Simulation summary

crystal  space group  functional  theoretical minimum direct gap minus fundamental gap from G0W0, excluding exciton binding [eV]
2H-carborundum  -  G0W0@r2SCAN  1.89
TeSeO₄  Ima2  G0W0@r2SCAN  0.12